First-principles data

r2SCAN+rVV10 run on Cs2MnSe2 (Ibam), at T = 300 K finished: frequency below which heat is carried (50%) = 26 cm-1, frequency below which heat is carried (90%) = 91 cm-1
DFT (r2SCAN) run on YWB4 (Pbam), at T = 600 K finished: frequency below which heat is carried (50%) = 94 cm-1, frequency below which heat is carried (90%) = 170 cm-1
DFT (r2SCAN) run on FeAsP (P2_1/c), at T = 300 K finished: frequency below which heat is carried (50%) = 111 cm-1, frequency below which heat is carried (90%) = 220 cm-1
r2SCAN+rVV10 run on InAl3Sb4 (P-43m), at T = 600 K finished: frequency below which heat is carried (50%) = 37 cm-1, frequency below which heat is carried (90%) = 91 cm-1
r2SCAN+rVV10 run on CsKCa2Sb2 (P4mm), at T = 300 K finished: frequency below which heat is carried (50%) = 34 cm-1, frequency below which heat is carried (90%) = 188 cm-1
r2SCAN+rVV10 run on Ba2HBr2F (P-4m2), at 600 K finished: frequency below which heat is carried (50%) = 54 cm-1, frequency below which heat is carried (90%) = 97 cm-1
DFT (r2SCAN) run on Cu2GaAlO4 (P-3m1), at T = 300 K finished: frequency below which heat is carried (50%) = 72 cm-1, frequency below which heat is carried (90%) = 289 cm-1
r2SCAN+rVV10 run on NaAlTe2 (I4/mcm), at T = 300 K finished: frequency below which heat is carried (50%) = 52 cm-1, frequency below which heat is carried (90%) = 324 cm-1